At the r2SCAN+SOC level, NaYMgCl6 (P-31c) shows a spin splitting of the valence band of 0.00 meV, a coefficient α of the SOC-induced valence-band spin splitting of 0.00 eV Å, a spin splitting of the conduction band of 0.00 meV and a CB spin-splitting coefficient α of 0.00 eV Å. According to r2SCAN+U, SrFe2(PO4)2 (P21/c) has an E_f(V_O) at the surface of 4.53 eV. According to DFT-r2SCAN, CaIrSiO6 (P-31c) (remark: without LO-TO splitting) has a maximum zone-center phonon frequency (no LO-TO splitting) of 760 cm^-1. According to HSE06+SOC, negative charge carriers (e⁻) in YScTeO6 (P-31c) has a highest power factor normalised by the relaxation time at 300 K of 18 ×10¹⁰ W/(m K² s), a highest power factor normalised by the relaxation time at 600 K of 36 ×10¹⁰ W/(m K² s) and a highest power factor normalised by the relaxation time at 900 K of 45 ×10¹⁰ W/(m K² s). According to DFT-HSE06, a Si atom occupying a Sb lattice site in Hf2CSb (R-3m) (1 in 7) has an energy of substitution of 0.36 eV. At the r2SCAN+rVV10 level, TaI4 (P-1) shows a calculated band gap of 0.62 eV. According to DFT-r2SCAN, Ba2ZnIn3Sn4 (P-4m2) has a V/N of 30.3 Å^3/atom. According to DFT-r2SCAN, Ca2Zn3Ga (Fmmm) has a width of the hyperbolic frequency range of 0.00 eV and an average interband contribution to Im(ε) in the 800–2500 nm range of 32. According to DFT-r2SCAN, La3Y2Rh2 (C2/m) has a rhodium 4d occupation number per atom of 8.3 and an occupied Rh 4d band center relative to the Fermi level of -2.68 eV. According to DFT-r2SCAN, CaIr4As12 (Im-3) has an optical reflectivity R at 450 nm of 47 %, an optical reflectivity R at 550 nm of 48 %, an optical reflectivity R at 633 nm of 43 % and an optical reflectivity R at 650 nm of 42 %. According to DFT-HSE06, V6O11F (P1) has a calculated band gap of 1.44 eV. According to r2SCAN+rVV10 with HSE06 band edges, an orthorhombic Nb3B4(001)/cubic K2PdCl6(110) stack (remark: this method failed a lab check: a barrier's change between two metals on one substrate) has a φBn of 0.197 eV and a φBp of 1.94 eV.